orthorhombic CaPtSr (Pnma, No. 62) by DFT-PBEsol → unit-cell volume 328.3 Å³, number of formula units Z 4
orthorhombic ordered Ba0.25Sr0.25Ca0.5 (Cmcm, No. 63) by DFT-r2SCAN → cell volume V (16 atoms) 832.0 Å³
hexagonal V2W (P63/mmc, No. 194) by DFT-r2SCAN → volume of the conventional unit cell (Z = 4) 169.1 Å³
YNi3Si2 (P6/mmm) by DFT-r2SCAN → unit cell volume (Z = 1) 82.32 Å³
monoclinic F6Li3U (C2/m, No. 12) by r2SCAN+U → volume of the unit cell (Z = 4) 428.0 Å³
B1 cadmium telluride by DFT (LDA) (remark: doubtful) → volume of the unit cell (Z = 4) 210.4 Å³
hexagonal GePd2 (P63/mmc, No. 194) by DFT-PBEsol → volume of the conventional unit cell (Z = 2) 87.80 Å³, volume per atom 14.63 Å³
rhombohedral FOTb by DFT-r2SCAN → unit cell volume (hexagonal axes) 239.2 Å³, number of atoms in the cell 18
tetragonal Fe2Mn5S8 (P-42m, No. 111) by DFT-r2SCAN → volume of the conventional unit cell (Z = 1) 320.6 Å³
rhombohedral CoPd2PtSe6 (R-3, No. 148) by DFT-r2SCAN → unit cell volume (hexagonal axes) 584.4 Å³, number of atoms in the cell 30
orthorhombic O10P2TaV (Amm2, No. 38) by DFT-PBEsol → unit cell volume (Z = 2) 365.3 Å³
tetragonal AlIr2Mg2 (P4/mbm, No. 127) by DFT-r2SCAN → volume of the conventional unit cell 167.3 Å³, number of atoms in the cell 10